Computed values

Rb5Cl3Br2 [Immm, orthorhombic] / PET-OMat-S (machine-learned potential) / cell volume (20 atoms) 797.1 Å³
B2 LiMg [Pm-3m] / revPBE / cell volume (Z = 1) 41.79 Å³ / volume per atom 20.89 Å³